DyNi10Si2 in P4/nmm, #129 was studied in DFT-PBE, where its cell volume equals 310.4 Å³ and its number of formula units Z equals 2.
Within r²SCANh, KNbWO6 in F-43m, #216 is found to have a volume of the conventional unit cell of 470.5 Å³ and a number of atoms in the cell of 36.
Within DFT-PBEsol, YAgO in P4/nmm, #129 is found to have a volume of the conventional unit cell of 107.1 Å³ and a number of formula units Z of 2.
Within DFT (r2SCAN), YScMn2Si2C in Cm, #8 is found to have a unit cell volume of 216.7 Å³, a number of atoms in the cell of 14 and a volume per atom of 15.48 Å³.
CaMgTe2O8 in P-3m1, #164 was studied in vdW-DF3-opt1, where its unit-cell volume equals 183.1 Å³, its number of formula units Z equals 1 and its volume per atom equals 15.26 Å³.
Within hybrid DFT (HSE06), scandium(III) selenide in Fddd, #70 is found to have a unit cell volume (Z = 16) of 1938 Å³.
Within TPSS, rutile (titanium dioxide) is found to have a unit cell volume of 63.67 Å³ and a number of formula units Z of 2.
Within DFT (LDA), Ag2AlGaSe4 in I-4 is found to have a unit cell volume of 378.0 Å³, a number of atoms in the cell of 16 and a volume per atom of 23.63 Å³.
Within MACE-MPA-0 (machine-learned potential), Ti3VRu2Si4 in Amm2, #38 (remark: doubtful: it relaxed to a cell whose proportions differ from the given one's by over 8%) is found to have a volume of the conventional unit cell (20 atoms) of 285.2 Å³.
Within DFT (r2SCAN), PdIn in C2/m, #12 is found to have a unit-cell volume (Z = 10) of 373.5 Å³.
Within DFT-PBEsol, Sr3PtAl2InSi2 in Amm2 is found to have a conventional cell volume (18 atoms) of 405.7 Å³.
iron silicon sulfide in Fd-3m, #227 was studied in DFT-PBE, where its unit cell volume (56 atoms) equals 863.0 Å³.
Within r²SCAN+rVV10, LiGaGeSe4 in I-4, #82 is found to have a cell volume V (14 atoms) of 346.9 Å³.
Within N12, MgIn2 in C2/c, #15 is found to have a unit cell volume of 283.0 Å³ and a number of formula units Z of 4.
gamma-Nb4N3 in I4/mmm was studied in DFT (r2SCAN), where its volume of the conventional unit cell (Z = 2) equals 166.5 Å³.
Ni6GeTe2 in I4mm, #107 was studied in DFT-PBEsol, where its conventional cell volume (18 atoms) equals 253.2 Å³.